Calculated properties

ordered Cd₀.₅Zn₀.₅Se₀.₅Te₀.₅ (P3m1) by LDA -> unit cell volume 222.1 Å³, number of atoms in the cell 8
CaLi₂ (Fd-3m) by LDA -> unit cell volume 613.9 Å³, number of formula units Z 8, volume per atom 25.58 Å³
Cu₃SiTe (Pmmm) by PET-OMAD-S (machine-learned potential) -> unit cell volume 84.60 Å³, number of atoms in the cell 5
zinc blende indium nitride by LDA -> unit cell volume (Z = 4) 122.8 Å³, volume per atom 15.36 Å³
demicheleite-(Cl) (bismuth sulfochloride) (Pnma) by r²SCAN+rVV10 -> unit cell volume 308.6 Å³, number of atoms in the cell 12
Hf₂PbBaO₆ (Amm2) by r2SCAN -> unit cell volume (Z = 2) 286.1 Å³, volume per atom 14.30 Å³
SbAs3O4F4 (P1) by SevenNet-0+D3(BJ) (machine-learned potential) -> unit cell volume (Z = 1) 202.1 Å³
AlB2-type titanium diboride by PET-OMat-S (machine-learned potential) -> unit cell volume (3 atoms) 25.71 Å³
SnTh₂O₂ (I4/mmm) by r2SCAN -> unit cell volume (10 atoms) 207.9 Å³
Ga₆N₃PAs₂ (P31m) by PET-OMAD-S (machine-learned potential) -> unit cell volume (12 atoms) 194.9 Å³, volume per atom 16.24 Å³
IrRu₇B₁₆ (Pmm2) by r2SCAN -> unit cell volume 216.5 Å³, number of atoms in the cell 24
ordered In₀.₅Ga₀.₂₅Al₀.₂₅Sb₀.₂₅As₀.₇₅ (Pmm2) by LDA -> unit cell volume 209.2 Å³, number of atoms in the cell 8, volume per atom 26.15 Å³
W (tungsten) by r2SCAN -> unit cell volume (2 atoms) 31.76 Å³, volume per atom 15.88 Å³
BiS₂ (bismuth disulfide) (C2/m) by HSE06+D3 -> unit cell volume (24 atoms) 539.3 Å³, volume per atom 22.47 Å³
Sn₃SiO₈ (R-3) by rigid-ion Morse (force field) -> unit cell volume (hexagonal axes) 370.1 Å³, number of formula units Z 3
KHBr2 (I4/mcm) by r²SCAN+rVV10 -> unit cell volume (16 atoms) 424.6 Å³
Al₄RaO₇ (Pnma) by r2SCAN -> unit cell volume 659.0 Å³, number of formula units Z 4
Ta2W3C2N3 (Pm) by SevenNet-l3i5 (machine-learned potential) -> unit cell volume 106.7 Å³, number of formula units Z 1, volume per atom 10.67 Å³
CsK3S2 (P-4m2) by r2SCAN -> unit cell volume 222.0 Å³, number of formula units Z 1
ordered Zr₀.₅Ti₀.₅Ni₂ (Cmmm) by r2SCAN -> unit cell volume 158.4 Å³, number of atoms in the cell 12
MgSiSe₃ (C2/c) by PBEsol -> unit cell volume (Z = 8) 933.2 Å³
ordered Cd₀.₂Zn₀.₈Se₀.₃S₀.₅Te₀.₂ (C2) by PBEsol -> unit cell volume (40 atoms) 913.3 Å³
Pd5Al (C2/m) by r²SCAN-L -> unit cell volume (12 atoms) 179.1 Å³, volume per atom 14.92 Å³
Ga₂CdHf (C2/m) by PBEsol -> unit cell volume 140.9 Å³, number of atoms in the cell 8
Hg3SeTe2 (I-4m2) by SevenNet-0 (machine-learned potential) -> unit cell volume 420.0 Å³, number of atoms in the cell 12
Ni₄SmNaSi₂ (P-6m2) by PET-OMat-S (machine-learned potential) -> unit cell volume 135.5 Å³, number of formula units Z 1
Ca2AgGa5 (Cmcm) by r2SCAN -> unit cell volume (32 atoms) 657.0 Å³, volume per atom 20.53 Å³
URh3Be2 (P6/mmm) by PBE -> unit cell volume 84.48 Å³, number of atoms in the cell 6
HgGa4Sb4Te (Cm) by HSE06 -> unit cell volume (Z = 2) 600.8 Å³
ordered Cs₀.₇₅Rb₀.₁₂₅Na₀.₁₂₅Pb (Pa-3) by r²SCAN+rVV10 -> unit cell volume (64 atoms) 3078 Å³
ZrYB₄ (Immm) by SevenNet-0 (machine-learned potential) -> unit cell volume 133.0 Å³, number of atoms in the cell 12
Bi2FeTe5 (P2/m) by r²SCAN+rVV10 -> unit cell volume 2450 Å³, number of atoms in the cell 80